Simulation summary

## CdS(110) (F$\bar{4}$3m)/SiO$_2$(01$\bar{1}$1) (P3$_2$21) heterointerface
r²SCAN+rVV10 with HSE06 band edges results
valence band discontinuity ΔE$_v$ (positive if higher in the film): 2.56 eV
conduction band discontinuity ΔE$_c$ (positive if higher in the film): -3.19 eV

## HfSiO$_4$(110) (I4$_1$/amd)/CaTe(100) (Fm$\bar{3}$m) heterointerface
r²SCAN+rVV10 with HSE06 band edges results
valence band discontinuity ΔE$_v$ (positive if higher in the film): -4.51 eV
conduction band discontinuity ΔE$_c$ (positive if higher in the film): 0.75 eV

## SrCO$_3$(101) (Pnma)/ZrO$_2$(100) (P4$_2$/nmc) heterointerface, coincidence cell 2
r²SCAN+rVV10 with HSE06 band edges results
valence band discontinuity ΔE$_v$ (positive if higher in the film): -0.564 eV
conduction band discontinuity ΔE$_c$ (positive if higher in the film): 0.146 eV

## AlInAs$_2$(112) (P$\bar{4}$m2) [zincblende (110)]/CdSnAs$_2$(110) (I$\bar{4}$2d) heterointerface, coincidence cell 3
HSE06 hybrid DFT results
remark: not checked against measurements
valence band discontinuity ΔE$_v$ (positive if higher in the film): -0.30 eV
conduction band discontinuity ΔE$_c$ (positive if higher in the film): 0.92 eV

## ZnS(100) (F$\bar{4}$3m)/SnO(001) (P4/nmm) heterointerface
r²SCAN+rVV10 with HSE06 band edges results
valence band discontinuity ΔE$_v$ (positive if higher in the film): -0.914 eV
conduction band discontinuity ΔE$_c$ (positive if higher in the film): 2.25 eV

## SnWO$_4$(010) (Pnna)/WSe$_2$(0001) (P6$_3$/mmc) heterointerface
r²SCAN+rVV10 with HSE06 band edges results
valence band discontinuity ΔE$_v$ (positive if higher in the film): -0.36 eV
conduction band discontinuity ΔE$_c$ (positive if higher in the film): 0.00 eV

## LaLuO$_3$(100) (Pnma)/SnO$_2$(100) (P4$_2$/mnm) heterointerface
r²SCAN+rVV10 with HSE06 band edges results
valence band discontinuity ΔE$_v$ (positive if higher in the film): 0.78 eV
conduction band discontinuity ΔE$_c$ (positive if higher in the film): 4.48 eV

## BN(110) (F$\bar{4}$3m)/Ge(110) (Fd$\bar{3}$m) heterointerface, coincidence cell 4
r²SCAN+rVV10 with HSE06 band edges results
valence band discontinuity ΔE$_v$ (positive if higher in the film): -3.02 eV
conduction band discontinuity ΔE$_c$ (positive if higher in the film): 2.10 eV